DFT results

## Hf2TiC2 [C2/m], (010) surface
RPBE results
adsorption energy of H by RPBE: -0.753 eV

## DyCo2Ga [Pmma, #51], (001) face
RPBE results
adsorption energy of H by RPBE: -0.23 eV
adsorption energy of N by RPBE: -0.33 eV
adsorption energy of H less that of N by RPBE: 0.10 eV

## ScHf2Ti6N9 [R-3m, #166], (01-18) face
RPBE results
adsorption energy of H by RPBE: -0.86 eV

## Ti4PdZnGa10 [Immm, #71], (111) face
RPBE results
adsorption energy of H by RPBE: -0.17 eV

## Ni3Sn4 [C2/m, #12], (001) face
RPBE results
adsorption energy of H by RPBE: -0.01 eV
adsorption energy of OH by RPBE: 0.13 eV
adsorption energy of H less that of OH by RPBE: -0.14 eV

## NiAs-type CuSn, (11-22) face
RPBE results
adsorption energy of H by RPBE: 0.26 eV

## Ir4SnSb3 [R3, #146], (10-11) face
RPBE results
adsorption energy of H by RPBE: -0.51 eV
adsorption energy of S by RPBE: -0.41 eV
adsorption energy of H less that of S by RPBE: -0.10 eV

## Zr2S3 [C2/m, #12], (10-1) face
RPBE results
adsorption energy of H by RPBE: 0.55 eV
adsorption energy of OH by RPBE: -0.767 eV
adsorption energy of H less that of OH by RPBE: 1.32 eV